Calculated properties

r²SCAN+U gives AgMn3O8 in C2/m a single-crystal elastic constant C46 of 10.0 GPa.
r2SCAN predicts that BaCu4P2 in Cmmm, orthorhombic has a single-crystal elastic constant C44 of 34.1 GPa, a single-crystal elastic constant C55 of 15.1 GPa and a single-crystal elastic constant C66 of 38.1 GPa.
r2SCAN predicts that MgRh2B2 in I4/mmm, tetragonal has a single-crystal elastic constant C11 of 318 GPa, a single-crystal elastic constant C12 of 197 GPa, a single-crystal elastic constant C13 of 143 GPa, a single-crystal elastic constant C33 of 267 GPa, a single-crystal elastic constant C44 of 84.9 GPa and a single-crystal elastic constant C66 of 189 GPa.
r2SCAN gives LaAg2Au2 in C2/m, monoclinic a single-crystal elastic constant C11 of 105 GPa, a single-crystal elastic constant C12 of 79.0 GPa, a single-crystal elastic constant C13 of 64.2 GPa, a single-crystal elastic constant C22 of 128 GPa, a single-crystal elastic constant C23 of 60.5 GPa and a single-crystal elastic constant C33 of 118 GPa.
r2SCAN predicts that CaWO4 in I41/amd, tetragonal has a single-crystal elastic constant C11 of 155 GPa, a single-crystal elastic constant C12 of 35.8 GPa, a single-crystal elastic constant C13 of 47.7 GPa, a single-crystal elastic constant C33 of 154 GPa, a single-crystal elastic constant C44 of 24.2 GPa and a single-crystal elastic constant C66 of 11.5 GPa.
r2SCAN gives BaSrRu2Ge2 in P4mm a single-crystal elastic constant C11 of 131 GPa, a single-crystal elastic constant C12 of 38.8 GPa, a single-crystal elastic constant C13 of 17.8 GPa, a single-crystal elastic constant C33 of 14.9 GPa, a single-crystal elastic constant C44 of 17.6 GPa and a single-crystal elastic constant C66 of 61.2 GPa.
r²SCAN+rVV10 gives C2H4AgN3S2 in P21/c a single-crystal elastic constant C11 of 24.3 GPa, a single-crystal elastic constant C12 of 24.2 GPa, a single-crystal elastic constant C13 of 12.9 GPa, a single-crystal elastic constant C22 of 29.4 GPa, a single-crystal elastic constant C23 of 13.7 GPa and a single-crystal elastic constant C33 of 38.5 GPa.
r²SCAN+rVV10 predicts that Na2SrCl4 in Cmcm, orthorhombic has a single-crystal elastic constant C44 of 12.6 GPa, a single-crystal elastic constant C55 of 15.9 GPa and a single-crystal elastic constant C66 of 19.6 GPa.
r²SCAN+U gives Ba3Fe2RhO9 in P63mc, hexagonal a single-crystal elastic constant C11 of 222 GPa, a single-crystal elastic constant C12 of 81.8 GPa, a single-crystal elastic constant C13 of 66.2 GPa, a single-crystal elastic constant C33 of 240 GPa and a single-crystal elastic constant C44 of 50.6 GPa.
r2SCAN predicts that Sc3FeGa3Ge2 in P-62m, hexagonal has a single-crystal elastic constant C11 of 171 GPa, a single-crystal elastic constant C12 of 52.1 GPa, a single-crystal elastic constant C13 of 62.4 GPa, a single-crystal elastic constant C33 of 195 GPa and a single-crystal elastic constant C44 of 85.5 GPa.
r2SCAN gives SrLaMgRuO6 in Pc, monoclinic a single-crystal elastic constant C11 of 264 GPa, a single-crystal elastic constant C12 of 104 GPa, a single-crystal elastic constant C13 of 114 GPa, a single-crystal elastic constant C22 of 227 GPa, a single-crystal elastic constant C23 of 81.0 GPa and a single-crystal elastic constant C33 of 257 GPa.
r2SCAN predicts that Y3Ni2Sn4 in C2/m, monoclinic has a single-crystal elastic constant C46 of 5.4 GPa.